When HgCdCaF6 (Imm2) is calculated with SevenNet-l3i5 (machine-learned potential), the formation energy is -2.55 eV atom⁻¹.
We ran DFT-r2SCAN on Ba4SrAu4 (C2/m) and found that its formation energy is -0.69 eV atom⁻¹.